Computed values

With r2SCAN, we obtain for BaSrAl4 (No. 44) a C44 of 37.2 GPa, a C55 of 47.6 GPa and a C66 of 37.8 GPa.